r2SCAN+rVV10 gives tantalum vanadium oxide (TaV3O10) [P4/n] a cell volume V of 340.8 Å³ and a number of formula units Z of 2. r2SCAN gives barium aluminum germanide (BaAl2Ge2) [I4/mmm] a cell volume V (Z = 2) of 237.9 Å³ and a volume per atom of 23.79 Å³. r2SCAN gives Cu2Ga5O2N [P21/c] a cell volume V (80 atoms) of 1112 Å³ and a volume per atom of 13.90 Å³. SOGGA gives potassium silver telluride (K3AgTe) [P63/m] a cell volume V (Z = 2) of 383.0 Å³. PBE gives K2NaAlAs2 [Ibam] a cell volume V of 671.3 Å³ and a number of formula units Z of 4. MACE-MPA-0 (machine-learned potential) gives Pb5MgSe3Te3 [P3m1] a cell volume V of 372.9 Å³, a number of formula units Z of 1 and a volume per atom of 31.08 Å³. r2SCAN gives KNaZnP2O7 [P21/c] a cell volume V (Z = 4) of 676.3 Å³ and a volume per atom of 14.09 Å³. HSE06+D3(BJ) gives Sc2BiSbSe4Te2 [Cm] a cell volume V (20 atoms) of 523.4 Å³. r2SCAN predicts that the Mn-Ir-Pd-Zn compound Mn2IrPd4Zn5 [P4/mmm] has a cell volume V of 333.8 Å³, a number of formula units Z of 2 and a volume per atom of 13.91 Å³. r2SCAN predicts that iron uranium oxide (Fe6UO12) [R-3] has a cell volume V (hexagonal axes, 57 atoms) of 611.0 Å³ and a volume per atom of 10.72 Å³. BEEF-vdW predicts that gadolinium copper silicide (GdCuSi) [P4/nmm] has a cell volume V of 114.3 Å³, a number of atoms in the cell of 6 and a volume per atom of 19.05 Å³. r2SCAN-L predicts that LaBiO2I2 [P4mm] has a cell volume V of 158.0 Å³ and a number of atoms in the cell of 6. r2SCAN predicts that LiBaB3O6 [C2221] has a cell volume V (44 atoms) of 625.2 Å³. PET-OMat-S+D3(BJ) (machine-learned potential) predicts that SbP [R3m] has a cell volume V (hexagonal axes, 6 atoms) of 134.0 Å³ and a volume per atom of 22.33 Å³. HSE06+D3 predicts that PSeCl [P3m1] has a cell volume V of 66.43 Å³ and a number of formula units Z of 1. HSEsol gives magnesium cadmium beryllium selenide (MgCd24Be5Se30) [C2] a cell volume V of 3062 Å³ and a number of atoms in the cell of 120.